crystal & symmetry & method & result \\
\hline
PON & I212121 & r2SCAN & largest phonon frequency in the Brillouin zone 1466 cm⁻¹; highest longitudinal-optic mode frequency at the Brillouin zone centre 1466 cm⁻¹; DOS-weighted average phonon frequency ωav 620 cm⁻¹; first-moment Debye temperature 1189 K; width of the largest phonon bandgap 127 cm⁻¹; ZPE 115.3 meV per atom \\
cubic perovskite LiEuH3 & - & r2SCAN & largest phonon frequency in the Brillouin zone 1291 cm⁻¹; DOS-weighted average phonon frequency ωav 596 cm⁻¹; first-moment Debye temperature 1144 K; width of the largest phonon bandgap 177 cm⁻¹; ZPE 110.9 meV per atom; specific isochoric heat capacity cv at T = 298 K 0.424 J/(g K) \\
Ba2AgSb & Fm-3m & r2SCAN+rVV10 & largest phonon frequency in the Brillouin zone 123 cm⁻¹; highest longitudinal-optic mode frequency at the Brillouin zone centre 123 cm⁻¹; DOS-weighted average phonon frequency ωav 70 cm⁻¹; first-moment Debye temperature 134 K; width of the largest phonon bandgap 0 cm⁻¹; ZPE 13.0 meV per atom \\
monoclinic Mn2VO5 & #15 & r2SCAN+U & largest phonon frequency in the Brillouin zone 909 cm⁻¹; highest longitudinal-optic mode frequency at the Brillouin zone centre 908 cm⁻¹; DOS-weighted average phonon frequency ωav 366 cm⁻¹; first-moment Debye temperature 703 K; width of the largest phonon bandgap 160 cm⁻¹; ZPE 68.1 meV per atom \\
orthorhombic Cr2F7 & #74 & r2SCAN+U & largest phonon frequency in the Brillouin zone 805 cm⁻¹; highest longitudinal-optic mode frequency at the Brillouin zone centre 805 cm⁻¹; DOS-weighted average phonon frequency ωav 334 cm⁻¹; first-moment Debye temperature 640 K; width of the largest phonon bandgap 62 cm⁻¹; ZPE 62.1 meV per atom \\
BaHI & P4/nmm & r2SCAN+rVV10 & largest phonon frequency in the Brillouin zone 914 cm⁻¹; highest longitudinal-optic mode frequency at the Brillouin zone centre 914 cm⁻¹; DOS-weighted average phonon frequency ωav 302 cm⁻¹; first-moment Debye temperature 579 K; width of the largest phonon bandgap 567 cm⁻¹; ZPE 56.1 meV per atom \\
MnTaO4 & C2/m & r2SCAN+U & largest phonon frequency in the Brillouin zone 1007 cm⁻¹; highest longitudinal-optic mode frequency at the Brillouin zone centre 996 cm⁻¹; DOS-weighted average phonon frequency ωav 375 cm⁻¹; first-moment Debye temperature 720 K; width of the largest phonon bandgap 25 cm⁻¹; ZPE 69.8 meV per atom \\
orthorhombic Mg3Ti2O7 & #36 & r2SCAN & largest phonon frequency in the Brillouin zone 797 cm⁻¹; highest longitudinal-optic mode frequency at the Brillouin zone centre 797 cm⁻¹; DOS-weighted average phonon frequency ωav 385 cm⁻¹; first-moment Debye temperature 738 K; width of the largest phonon bandgap 0 cm⁻¹; ZPE 71.6 meV per atom \\
rhombohedral double perovskite lanthanum nickel manganite & - & r2SCAN+U & largest phonon frequency in the Brillouin zone 686 cm⁻¹; DOS-weighted average phonon frequency ωav 324 cm⁻¹; first-moment Debye temperature 621 K; width of the largest phonon bandgap 35 cm⁻¹; ZPE 60.2 meV per atom; specific isochoric heat capacity cv at T = 298 K 0.408 J/(g K) \\
orthorhombic LiSrAs & #62 & r2SCAN & largest phonon frequency in the Brillouin zone 367 cm⁻¹; highest longitudinal-optic mode frequency at the Brillouin zone centre 366 cm⁻¹; DOS-weighted average phonon frequency ωav 181 cm⁻¹; first-moment Debye temperature 347 K; width of the largest phonon bandgap 63 cm⁻¹; ZPE 33.7 meV per atom \\
cubic CuF3 (copper(III) fluoride) & #204 & r2SCAN & largest phonon frequency in the Brillouin zone 612 cm⁻¹; highest longitudinal-optic mode frequency at the Brillouin zone centre 612 cm⁻¹; DOS-weighted average phonon frequency ωav 307 cm⁻¹; first-moment Debye temperature 588 K; width of the largest phonon bandgap 60 cm⁻¹; ZPE 57.0 meV per atom \\
rhombohedral NiMnTi2O6 & #146 & r2SCAN+U & largest phonon frequency in the Brillouin zone 747 cm⁻¹; highest longitudinal-optic mode frequency at the Brillouin zone centre 743 cm⁻¹; DOS-weighted average phonon frequency ωav 369 cm⁻¹; first-moment Debye temperature 708 K; width of the largest phonon bandgap 0 cm⁻¹; ZPE 68.6 meV per atom \\
L10 MnPd & P4/mmm & r2SCAN & largest phonon frequency in the Brillouin zone 242 cm⁻¹; DOS-weighted average phonon frequency ωav 163 cm⁻¹; first-moment Debye temperature 312 K; width of the largest phonon bandgap 0 cm⁻¹; ZPE 30.2 meV per atom; specific isochoric heat capacity cv at T = 298 K 0.293 J/(g K) \\
palmierite (potassium lead sulfate) & - & r2SCAN & largest phonon frequency in the Brillouin zone 1170 cm⁻¹; highest longitudinal-optic mode frequency at the Brillouin zone centre 1170 cm⁻¹; DOS-weighted average phonon frequency ωav 425 cm⁻¹; first-moment Debye temperature 816 K; width of the largest phonon bandgap 335 cm⁻¹; ZPE 79.1 meV per atom \\
orthorhombic Sr2InAlO5 & #36 & r2SCAN & largest phonon frequency in the Brillouin zone 812 cm⁻¹; highest longitudinal-optic mode frequency at the Brillouin zone centre 812 cm⁻¹; DOS-weighted average phonon frequency ωav 326 cm⁻¹; first-moment Debye temperature 626 K; width of the largest phonon bandgap 16 cm⁻¹; ZPE 60.7 meV per atom \\
HfNiSi & F-43m & r2SCAN & largest phonon frequency in the Brillouin zone 350 cm⁻¹; highest longitudinal-optic mode frequency at the Brillouin zone centre 319 cm⁻¹; DOS-weighted average phonon frequency ωav 226 cm⁻¹; first-moment Debye temperature 434 K; width of the largest phonon bandgap 64 cm⁻¹; ZPE 42.1 meV per atom \\